Calculated properties

| Crystal | Space group | Theory | Result |
|---|---|---|---|
| Rb | Im-3m, #229 | PBE+D3(BJ) | cell volume 171.3 Å³; number of atoms in the cell 2 |
| ScSbGa2O6 | Pcc2, #27 | PBEsol | cell volume 251.6 Å³; number of formula units Z 2; volume per atom 12.58 Å³ |
| In3Ti5 | Cmmm, #65 | HSE06 | cell volume 296.3 Å³; number of formula units Z 2 |
| AlPtMo3Nb3 | Pmm2, #25 | PET-MAD-S 1.6 (machine-learned potential) | cell volume (Z = 1) 130.4 Å³; volume per atom 16.30 Å³ |
| SnSiO4 | P2, #3 | r²SCAN+rVV10 | cell volume 905.8 Å³; number of atoms in the cell 72 |
| Mo5Ta3 | Imm2, #44 | HSE06 | cell volume (16 atoms) 260.2 Å³ |
| Pd2Bi | Cmc21 | PET-MAD-S 1.6 (machine-learned potential) | cell volume 460.6 Å³; number of formula units Z 8 |
| FeLiAsO4 | Fdd2, #43 | r²SCAN+U | cell volume 807.5 Å³; number of atoms in the cell 56; volume per atom 14.42 Å³ |
| InScY2N4 | R-3m, #166 | revPBE | cell volume (hexagonal axes) 328.9 Å³; number of formula units Z 3 |
| CsTa(PO4)2 | P-3 | r²SCAN+rVV10 | cell volume (12 atoms) 193.3 Å³ |
| (NH4)2VOF4·H2O | P21/c, #14 | r²SCAN+U+rVV10 | cell volume (Z = 4) 639.2 Å³; volume per atom 8.410 Å³ |
| tetragonal WO3 | P4/ncc | AM05 | cell volume (16 atoms) 217.7 Å³ |
| AgSe2Br6 | P-1, #2 | r²SCAN+rVV10 | cell volume 272.2 Å³; number of formula units Z 1; volume per atom 30.25 Å³ |
| SnMgLi2S4 | P2/m, #10 | r2SCAN | cell volume (Z = 1) 144.4 Å³ |
| CH4N2Se | Pmc21 | PET-OMat-S+D3(BJ) (machine-learned potential) | cell volume 368.3 Å³; number of atoms in the cell 32 |
| SnInCdSr4Si | Cm, #8 | r2SCAN | cell volume 1082 Å³; number of formula units Z 4 |